Simulation summary

| Formula | Space group | Method | Remark | Result |
|---|---|---|---|---|
| AgAuCuIn | F$\bar{4}$3m | r2SCAN | - | E$_f$ -0.04 eV atom⁻¹ |
| AgHfPdZn | F$\bar{4}$3m | r2SCAN | - | density of states at the Fermi energy 0.56 per eV per atom |
| Ca$_2$GeRh$_3$ | R$\bar{3}$m | r2SCAN | - | resistivity–mean free path product along the worst axis 17.7 ×10⁻¹⁶ Ω m² |
| Ag$_2$BaS$_3$SeSi | P1 | r2SCAN | - | E$_f$ -1.04 eV atom⁻¹ |
| BiCuP$_2$Se$_6$ | R$\bar{3}$ | r2SCAN+rVV10 | - | shear elastic modulus 14.6 GPa; modulus of elasticity 37.2 GPa; Poisson's ratio 0.28; theoretical density 5.33 g cm⁻³; incompressibility K 22.9 GPa; universal anisotropy index A^U 3.1 |
| CeGeZn | P6$_3$/mmc | r2SCAN | the magnetic order is undecided | net magnetic moment μ 0.00 μB/atom |
| CMnPdY$_2$ | P4/mmm | r2SCAN | - | density of states at the Fermi energy 0.50 per eV per atom |
| Ca2ZnP2 | Cmc21 | r2SCAN | - | rms atomic displacement of calcium per Cartesian direction at 0 K 0.052 Å; rms atomic displacement of zinc per Cartesian direction at 0 K 0.047 Å; rms atomic displacement of phosphorus per Cartesian direction at 0 K 0.051 Å |